DFT results

1. Ca$_{3}$Mn$_{2}$O$_{7}$(100) [Cmc2$_{1}$], terminated by O over Ca: r²SCAN+U tensile surface stress averaged over directions 1.5 N/m
2. Na$_{4}$O(SO$_{4}$) [P2$_{1}$], (001) face: r²SCAN+rVV10 surface semilocal ionisation energy 3.49 eV, surface semilocal electron affinity 0.68 eV